Calculations on Mg₂MnSbN (P4/mmm, tetragonal) with LAK yield a calculated excess of the least direct gap over the band gap in LAK of 0.35 eV.